compound & symmetry & method & γel [mJ/(mol K²)] \\
\hline
Ti3Au4 & I4/mmm & PBEsol+DMFT & 18.816 \\